Computed values

According to PBEsol+DMFT at 600 K, angelellite (As2Fe4O11) (P-1, triclinic) has a relative contribution of one type of magnetic ion to the states at the poorer band edge (DMFT) of 42 %.